Calculated properties

1. tetragonal Al1 H4 Th2 in I4/mcm, No. 140: HSE06+SOC undoped Seebeck coefficient with scattering by density of states (300 K) 1 μV/K, undoped Seebeck coefficient with scattering by density of states (600 K) 2 μV/K, undoped Seebeck coefficient with scattering by density of states (900 K) 5 μV/K